DFT results

Compound & Symmetry & Functional & Result \\
\hline
InAl5As3Bi3 & P3m1, #156 & r²SCAN & volume of the conventional unit cell 339.7 Å³; number of formula units Z 1; volume per atom 28.31 Å³ \\
Pb3Ge3S2Se4 & P-3m1 & SevenNet-l3i5 (machine-learned potential) & conventional cell volume 305.9 Å³; number of formula units Z 1 \\